Computed values

Rb$_3$LuO$_3$ [#12] by HSE -> unit-cell volume (Z = 4) 663.3 Å³
RbInBiH [P3m1] by MACE-MPA-0 (machine-learned potential) -> volume of the unit cell 128.3 Å³, number of formula units Z 1